DFT results

Formula & Symmetry & Method & Calculated bandgap [eV] \\
\hline
Sr₂InSbS₅ & Cmc2₁ & hybrid DFT (HSE06) & 1.91 \\
Lu₃NiGa₅ & P-62m & DFT (r2SCAN) & 0.00 \\